formula, space group, method, result
orthorhombic BaCaCu3O5, Cmmm, r²SCAN, cell volume V 532.8 Å³; number of atoms in the cell 40
CsCl-type YAl, -, r²SCAN, cell volume V (2 atoms) 46.71 Å³; volume per atom 23.35 Å³
tetragonal SCBO, I-42m, r²SCAN, cell volume V 541.2 Å³; number of formula units Z 4
tetragonal UTeSe, P4/nmm, GGA-PBE, cell volume V 157.4 Å³; number of atoms in the cell 6; volume per atom 26.24 Å³
cubic BPS3, P2_13, r²SCAN, cell volume V (Z = 4) 639.0 Å³
monoclinic yttrium carbonate, Cm, HSE, cell volume V (Z = 2) 330.7 Å³
MnV2O4, Fd-3m, vdW-DF-cx, cell volume V (56 atoms) 587.4 Å³
monoclinic Sr2GaSiN, P2_1/m, PET-OMat-S (machine-learned potential), cell volume V 234.7 Å³; number of formula units Z 2
tetragonal LiAu2SbI6, P4/m, GGA-PBE, cell volume V 384.7 Å³; number of formula units Z 1
PdPtP, P-62m, PET-OMat-S (machine-learned potential), cell volume V 134.7 Å³; number of formula units Z 3
cubic ordered Sn0.75Si0.25C, P-43m, MACE-MPA-0+D3(BJ) (machine-learned potential), cell volume V 116.0 Å³; number of atoms in the cell 8
hexagonal cadmium sulfide, P6_3/mmc, GGA-PBE, cell volume V (Z = 2) 84.25 Å³
Sn2TiS3Se3, P3m1, r2SCAN+D3(BJ), cell volume V 210.0 Å³; number of formula units Z 1
antifluorite magnesium silicide, -, GGA-PBE, cell volume V (Z = 4) 257.8 Å³; volume per atom 21.48 Å³
alpha-Ti, P63/mmc, spline MEAM (force field), cell volume V (2 atoms) 34.79 Å³
rhombohedral dibarium nitride, R-3m, GGA-PBEsol, "cell volume V (hexagonal axes, Z = 3) 299.3 Å³"
monoclinic TaNbMoSi6, P2, HSE, cell volume V (9 atoms) 126.0 Å³
tetragonal Y2Pd2In, P4/mbm, r²SCAN, cell volume V (10 atoms) 219.9 Å³
rock-salt zirconium monosulfide, Fm-3m, r²SCAN, cell volume V 142.6 Å³; number of formula units Z 4
AgPdAl2, Fm-3m, revTPSS, cell volume V 238.4 Å³; number of formula units Z 4
FeIr, R-3m, GGA-PBEsol, "cell volume V (hexagonal axes, Z = 3) 76.84 Å³"
Y5GeTe4, I4/m, r2SCAN+rVV10, cell volume V 566.2 Å³; number of atoms in the cell 20
YCuTe2, Pnma, r2SCAN+rVV10, cell volume V (Z = 4) 446.2 Å³
rhombohedral Sn4GeSeTe4, R3m, PET-OMAD-S (machine-learned potential), cell volume V (hexagonal axes) 869.6 Å³; number of formula units Z 3; volume per atom 28.99 Å³
tetragonal ErCo4B4, P4_2/nmc, GGA-PBE, cell volume V 173.0 Å³; number of atoms in the cell 18
triclinic Ag4Hg2Si2SeSTe6, P1, MACE-MPA-0 (machine-learned potential), cell volume V 493.0 Å³; number of formula units Z 1; volume per atom 30.81 Å³
trigonal YScSb2, P-3m1, r²SCAN, cell volume V 113.3 Å³; number of atoms in the cell 4
monoclinic rubidium molybdate, C2/m, PET-OMAD-S (machine-learned potential), cell volume V (Z = 4) 560.2 Å³
tetragonal Ag2CdSiTe4, I-42m, r²SCAN, cell volume V 505.0 Å³; number of formula units Z 2
rhombohedral TlTaO3, R-3, HSE, cell volume V (hexagonal axes) 617.4 Å³; number of atoms in the cell 30; volume per atom 20.58 Å³
Ti2RhAl5, Cmmm, r²SCAN, cell volume V 240.8 Å³; number of atoms in the cell 16; volume per atom 15.05 Å³
hexagonal Pd2Ge, P6_3/mmc, GGA-PBE, cell volume V 91.99 Å³; number of atoms in the cell 6